Computed values

compound  space group  method  remark  result
Hf5S2Se8  P-3m1  PBE+D3(BJ)  -  unit cell volume 356.3 Å³; number of formula units Z 1; volume per atom 23.75 Å³
cubic NiPdAl4O8  No. 216  PET-OMat-S (machine-learned potential)  -  unit-cell volume (56 atoms) 574.5 Å³
zinc-blende GaN  F-43m  DFT-LDA  -  volume of the unit cell (8 atoms) 89.79 Å³
monoclinic Sn2Pb2HgSe5  No. 8  r2SCAN meta-GGA  -  cell volume V (Z = 2) 557.4 Å³; volume per atom 27.87 Å³
trigonal TaSi3C4  No. 156  DFT (PBE)  -  volume of the conventional unit cell (8 atoms) 91.93 Å³
KNaCd2Bi2  P4mm  r2SCAN meta-GGA  -  unit-cell volume 191.2 Å³; number of atoms in the cell 6; volume per atom 31.87 Å³
orthorhombic Sc3BAl2N6  No. 38  PET-MAD-S 1.6 (machine-learned potential)  -  unit cell volume 268.5 Å³; number of atoms in the cell 24
NbNi2Mg  P4/mmm  DFT-LDA  -  volume of the conventional unit cell (Z = 1) 56.55 Å³; volume per atom 14.14 Å³
monoclinic AuAg4Sn  No. 12  MACE-MPA-0 (machine-learned potential)  -  cell volume (12 atoms) 227.3 Å³
hexagonal Cd2WVN4  No. 187  MS-B86bl  -  unit-cell volume (8 atoms) 90.58 Å³
hexagonal Zr2Fe3Rh  No. 194  r2SCAN meta-GGA  -  unit-cell volume 182.8 Å³; number of atoms in the cell 12
monoclinic Cu3Ag2In  No. 5  SevenNet-0 (machine-learned potential)  doubtful: it relaxed to a cell whose proportions differ from the given one's by over 8%  conventional cell volume 187.8 Å³; number of atoms in the cell 12; volume per atom 15.65 Å³
orthorhombic CsRbPb2I6  No. 31  MACE-MPA-0 (machine-learned potential)  -  cell volume V 950.1 Å³; number of formula units Z 2
monoclinic InAl3P2Sb2  No. 8  r2SCAN meta-GGA  -  unit cell volume 413.5 Å³; number of atoms in the cell 16
trigonal Y2Al3BN6  No. 156  MACE-MPA-0 (machine-learned potential)  -  unit cell volume 149.2 Å³; number of atoms in the cell 12
orthorhombic H5NBr2  No. 44  HSE06+D3  -  cell volume (Z = 2) 258.6 Å³
monoclinic Sc2ZrTe4  No. 12  r2SCAN meta-GGA  -  unit cell volume (Z = 2) 402.1 Å³
orthorhombic Rb2AgBr2Cl2  No. 25  r2SCAN+rVV10  -  unit cell volume (7 atoms) 241.5 Å³
Ta3W2Ru5  P2/m  PET-OMat-S (machine-learned potential)  -  unit cell volume 156.4 Å³; number of formula units Z 1
hexagonal Ta4AlC3  No. 194  revPBE+D3  -  unit cell volume 198.7 Å³; number of formula units Z 2
tetragonal Ge5S2Se3  No. 139  r2SCAN+rVV10+SOC  -  conventional cell volume 418.2 Å³; number of atoms in the cell 20; volume per atom 20.91 Å³
NaBiSiO5  C2/c  r2SCAN meta-GGA  -  volume of the conventional unit cell (32 atoms) 408.0 Å³
orthorhombic BiVAs2Br2  No. 25  PBE+D3(BJ)  -  cell volume (Z = 2) 318.8 Å³; volume per atom 26.56 Å³
hexagonal Nb3N  No. 182  r2SCAN meta-GGA  -  unit cell volume (Z = 2) 120.1 Å³; volume per atom 15.01 Å³